DFT (r2SCAN) predicts that Mg3YZn [P2_1/m] has a unit cell volume (Z = 2) of 229.8 Å³. PET-OMAD-S+D3(BJ) (machine-learned potential) gives O2SnZn [P4mm] a unit cell volume (Z = 1) of 60.14 Å³ and a volume per atom of 15.04 Å³.